* CrCo4 (space group I4/m), (110) surface, 7.7 Å film: PBEsol+DMFT coefficient of the T-linear term in the electronic heat capacity 60.65 mJ/(mol K²)
* TlNi₃O₆(010) slab (space group C2/m), 12.7-Å-thick slab: PBEsol+DMFT coefficient of the T-linear term in the electronic heat capacity 23.35 mJ/(mol K²)
* W₄CoAl₃ (space group Cm): PBEsol+DMFT coefficient of the T-linear term in the electronic heat capacity 21.848 mJ/(mol K²)
* Rh (space group R-3m): PBEsol+DMFT coefficient of the T-linear term in the electronic heat capacity 4.509 mJ/(mol K²); vs expt.: Rh (Fm-3m): Sommerfeld coefficient 4.85 mJ/(mol K²) (from heat capacity above 10 K)
* CoCu11 (space group C2/m): PBEsol+DMFT coefficient of the T-linear term in the electronic heat capacity 40.90 mJ/(mol K²)
* CsCl-type CoSi (space group Pm-3m), -0.5% uniaxial strain along [111]: PBEsol+DMFT coefficient of the T-linear term in the electronic heat capacity 6.482 mJ/(mol K²); vs expt.: unstrained CoSi (B20, P213): Sommerfeld coefficient 1.1 mJ/(mol K²)
* BaRu₂S₄O₂ (space group C2), in the unit cell of CaRu₂S₄O₂: PBEsol+DMFT coefficient of the T-linear term in the electronic heat capacity 5.265 mJ/(mol K²)
* Hf3Zr3PdSb2 (space group P-62m): PBEsol+DMFT coefficient of the T-linear term in the electronic heat capacity 13.761 mJ/(mol K²)
* Ir₂CuO₆ (space group P4₂/mnm): PBEsol+DMFT coefficient of the T-linear term in the electronic heat capacity 27.324 mJ/(mol K²)
* Rh₄Fe (space group R-3m), pressurized to 8 GPa: PBEsol+DMFT coefficient of the T-linear term in the electronic heat capacity 39.280 mJ/(mol K²)
* Co₂PtTe₆ (space group P-31m): PBEsol+DMFT coefficient of the T-linear term in the electronic heat capacity 12.492 mJ/(mol K²)
* TiIrCo (space group P6₃/mmc): PBEsol+DMFT coefficient of the T-linear term in the electronic heat capacity 6.705 mJ/(mol K²)
* NiZnSi (space group P4₂/mmc): PBEsol+DMFT coefficient of the T-linear term in the electronic heat capacity 3.438 mJ/(mol K²)
* LaScNi₂Sn₂ (space group P-3m1), pressurized to 3 GPa: PBEsol+DMFT coefficient of the T-linear term in the electronic heat capacity 7.056 mJ/(mol K²)
* La4Ni3O8 (space group I4/mmm), at 8 GPa: PBEsol+DMFT coefficient of the T-linear term in the electronic heat capacity 25.61 mJ/(mol K²)
* Sc₂Co₂RuIr (space group C2/m): PBEsol+DMFT coefficient of the T-linear term in the electronic heat capacity 29.088 mJ/(mol K²)
* AgCoNi₂ (space group Imm2): PBEsol+DMFT coefficient of the T-linear term in the electronic heat capacity 115.36 mJ/(mol K²)
* Ir3Rh2 (space group I4/mmm), (110) surface, 3.8 Å film: PBEsol+DMFT coefficient of the T-linear term in the electronic heat capacity 28.825 mJ/(mol K²)
* Mo₃VSe₄Te₄ (space group Pm), -3% uniaxial deformation along [010]: PBEsol+DMFT coefficient of the T-linear term in the electronic heat capacity 14.69 mJ/(mol K²)
* ScCo₃Al₄ (space group Im-3m): PBEsol+DMFT coefficient of the T-linear term in the electronic heat capacity 27.208 mJ/(mol K²)
* HfPd2Al (space group P63/mmc): PBEsol+DMFT coefficient of the T-linear term in the electronic heat capacity 6.212 mJ/(mol K²)
* CuNiPt₂ (space group P-1): PBEsol+DMFT coefficient of the T-linear term in the electronic heat capacity 20.720 mJ/(mol K²)
* VSnS₄ (space group P2/c): PBEsol+DMFT coefficient of the T-linear term in the electronic heat capacity 23.598 mJ/(mol K²)
* HfCrP, (001) film, about 8 Å thick, with Nb for the outermost Hf: PBEsol+DMFT coefficient of the T-linear term in the electronic heat capacity 10.884 mJ/(mol K²)
* Fe4NiGa5 (space group P4/mmm): PBEsol+DMFT coefficient of the T-linear term in the electronic heat capacity 53.10 mJ/(mol K²)
* Ru2PO5 (space group I41/amd), on the lattice of Fe2PO5: PBEsol+DMFT coefficient of the T-linear term in the electronic heat capacity 3.000 mJ/(mol K²)
* Co₃Ni(111) slab (space group Pm-3m), 4.0-Å-thick slab: PBEsol+DMFT coefficient of the T-linear term in the electronic heat capacity 102.32 mJ/(mol K²)
* Ta₅Nb₂ (space group I4/mmm): PBEsol+DMFT coefficient of the T-linear term in the electronic heat capacity 24.220 mJ/(mol K²)
* VMoNi₁₂In₂ (space group I4/mmm): PBEsol+DMFT coefficient of the T-linear term in the electronic heat capacity 33.94 mJ/(mol K²)
* CuCo (space group Pmma): PBEsol+DMFT coefficient of the T-linear term in the electronic heat capacity 36.96 mJ/(mol K²)
* HfTaNb₂C₂ (space group P3m1): PBEsol+DMFT coefficient of the T-linear term in the electronic heat capacity 9.888 mJ/(mol K²)
* MoWO₃ (space group R3c): PBEsol+DMFT coefficient of the T-linear term in the electronic heat capacity 0.825 mJ/(mol K²)